## monoclinic Cu2Ga2Te3S in C2, No. 5, substitutional Mg impurity at the Cu site (Mg_Cu)
r²SCAN+rVV10 with HSE06 band edges results
(0/+) level relative to the valence band maximum: 1.47 eV
(0/+) level's depth below the conduction band minimum: 0.01 eV

## tetragonal Sr2GaNbO6 in I4/m, No. 87, Sr vacancy (V_Sr)
r²SCAN with HSE06 band edges results
remark: further charges may be stable
(−/2+) level relative to the valence band maximum: 0.58 eV
(−/2+) level's depth below the conduction band minimum: 4.38 eV
(2−/−) level relative to the valence band maximum: 0.82 eV
(2−/−) level's depth below the conduction band minimum: 4.14 eV

## tetragonal Mg2ZnN2 in I4/mmm, No. 139, interstitial H atom (H_i)
HSE06 results
(−/+) level relative to the valence band maximum: 1.01 eV
(−/+) level's depth below the conduction band minimum: 0.32 eV

## a-Al0.2857Mg0.1429O0.5714, electrons trapped by the film itself, average over sites
HSE06 results
remark: this method failed its lab check; a learned potential made the glass; often metastable
(−/0) level relative to the valence band maximum: 5.42 eV
(−/0) level's depth below the conduction band minimum: -0.24 eV
(2−/−) level relative to the valence band maximum: 5.07 eV
(2−/−) level's depth below the conduction band minimum: 0.10 eV
(2−/0) level relative to the valence band maximum: 5.24 eV
(2−/0) level's depth below the conduction band minimum: -0.07 eV

## a-Zr0.1818Al0.1818O0.6364, substitutional Hf impurity at the Zr site (Hf_Zr), average over sites
r2SCAN results
remark: the same calculation in HSE06 failed its lab check; a learned potential made the glass
(0/+) level relative to the valence band maximum: 0.17 eV
(−/0) level relative to the valence band maximum: 3.89 eV

## tetradymite-type Sb2Te2Se in R-3m, No. 166, interstitial H atom (H_i)
DD-RSH-CAM results
(0/+) level relative to the valence band maximum: 0.21 eV
(0/+) level's depth below the conduction band minimum: 0.00 eV

## monoclinic V2O5 in C2/m, No. 12, interstitial H atom (H_i)
r²SCAN+rVV10 with HSE06 band edges results
(0/+) level relative to the valence band maximum: 2.35 eV
(0/+) level's depth below the conduction band minimum: 0.79 eV

## Mg6SnO8 in Fm-3m, Mg on Sn's site
DD-RSH-CAM results
remark: further charges may be stable; The perfect crystal gains by a distortion that a defect or a carrier set off in another calculation, so it is probably unstable at 0 K, and these numbers are for the undistorted form
(2−/−) level relative to the valence band maximum: 3.21 eV
(2−/−) level's depth below the conduction band minimum: 4.30 eV

## c-In2O3, substitutional C impurity at the O site complexed with a substitutional Sn impurity at the In site (C_O–Sn_In)
PBE0 results
remark: at or just beyond a band edge in HSE06
(−/0) level relative to the valence band maximum: 3.06 eV
(−/0) level's depth below the conduction band minimum: 0.24 eV

## orthorhombic Bi2MgO5 in Pbca, No. 61, substitutional F impurity at the O site (F_O), Wyckoff 8c, x = 0.32, y = 0.17, z = 0.27
HSE06 results
(0/+) level relative to the valence band maximum: 1.65 eV
(0/+) level's depth below the conduction band minimum: 0.02 eV

## rock-salt MgS, substitutional vanadium impurity at the Mg site
HSE06 results
(0/+) level relative to the valence band maximum: 1.26 eV
(0/+) level's depth below the conduction band minimum: 2.54 eV

## orthorhombic TlAlSiO4 in Pnma, No. 62, substitutional Ti impurity at the Al site (Ti_Al)
DD-RSH-CAM results
remark: further charges may be stable
(0/+) level relative to the valence band maximum: 4.57 eV

## CsK2Ho(PO4)2 in P-3m1, Zr on Ho's site
r²SCAN with HSE06 band edges results
remark: 4f levels left out
(0/+) level relative to the valence band maximum: 5.10 eV
(0/+) level's depth below the conduction band minimum: 1.70 eV
(−/0) level relative to the valence band maximum: 6.28 eV

## a-Al0.25Si0.125O0.625, holes trapped by the film itself, average over sites
HSE06 results
remark: this method failed its lab check; a learned potential made the glass; HSE06 spreads holes too much in silica
(+/2+) level relative to the valence band maximum: 0.20 eV
(+/2+) level's depth below the conduction band minimum: 5.53 eV
(0/+) level relative to the valence band maximum: 0.53 eV
(0/+) level's depth below the conduction band minimum: 5.20 eV
(0/2+) level relative to the valence band maximum: 0.37 eV
(0/2+) level's depth below the conduction band minimum: 5.37 eV

## hexagonal In3PO4 in P6_3, No. 173, substitutional Cl impurity at the O site (Cl_O), Wyckoff 6c, x = 0.13, y = 0.55, z = 0.62
r²SCAN with HSE06 band edges results
(−/+) level relative to the valence band maximum: 0.47 eV
(−/+) level's depth below the conduction band minimum: 0.72 eV

## Li7NbO6 in R3, interstitial Li
DD-RSH-CAM results
remark: further charges may be stable; The perfect crystal gains by a distortion that a defect or a carrier set off in another calculation, so it is probably unstable at 0 K, and these numbers are for the undistorted form
(0/+) level relative to the valence band maximum: 5.40 eV
(0/+) level's depth below the conduction band minimum: 1.87 eV

## monoclinic CuBeGaSe3 in Cm, No. 8, Se vacancy (V_Se), on the 2a site, fractional coordinates 0.49, 0, 0.73
DD-RSH-CAM results
(−/0) level relative to the valence band maximum: 1.91 eV
(−/0) level's depth below the conduction band minimum: 0.43 eV
(2−/−) level relative to the valence band maximum: 2.16 eV
(2−/−) level's depth below the conduction band minimum: 0.18 eV

## Ag2CdZn3Ga2S8 in P1, S vacancy, site 1a at 0.39 0.01 0.01
HSE06 results
remark: further charges may be stable
(0/2+) level relative to the valence band maximum: 1.21 eV
(0/2+) level's depth below the conduction band minimum: 1.46 eV

## tetragonal Cu2MgSiTe4 in I-42m, No. 121, Cu vacancy (V_Cu)
HSE06 results
(−/0) level relative to the valence band maximum: 0.07 eV
(−/0) level's depth below the conduction band minimum: 1.49 eV

## trigonal SnB2O3F2 in P31m, No. 157, substitutional In impurity at the Sn site (In_Sn)
HSE06 results
(0/+) level relative to the valence band maximum: 1.21 eV
(0/+) level's depth below the conduction band minimum: 4.60 eV
(−/0) level relative to the valence band maximum: 2.61 eV
(−/0) level's depth below the conduction band minimum: 3.20 eV

## MgScGaO4 in Imma, Zr on Sc's site
DD-RSH-CAM results
remark: further charges may be stable
(0/+) level relative to the valence band maximum: 5.98 eV
(0/+) level's depth below the conduction band minimum: 0.45 eV

## Y4Ti3GeO14 in R-3m, interstitial H
HSE06 results
(−/+) level relative to the valence band maximum: 3.66 eV
(−/+) level's depth below the conduction band minimum: 0.83 eV

## Ba2ZrTiO6 in Fm-3m, Al on Ti's site
HSE06 results
(−/+) level relative to the valence band maximum: 0.58 eV
(−/+) level's depth below the conduction band minimum: 3.29 eV

## SrSnO3 in Cmcm, Li on Sr's site
r²SCAN with HSE06 band edges results
remark: further charges may be stable
(−/0) level relative to the valence band maximum: 1.11 eV
(−/0) level's depth below the conduction band minimum: 3.02 eV